DFT results

Ti4InAlC2 in P-6m2 was studied in SCAN, where its unit cell volume equals 115.1 Å³ and its number of formula units Z equals 1.
Mn2FeCo5 in I4/mmm, #139 was studied in DFT-PBEsol, where its unit cell volume (16 atoms) equals 178.2 Å³.